{"formula": "Ca2HfTiO6", "sg": "P4/mbm", "xc": "AK13", "relative permittivity εr (electronic contribution, averaged over directions)": 4.712, "directionally averaged long-wavelength refractive index": 2.171, "refractive index difference ne − no": 0.018}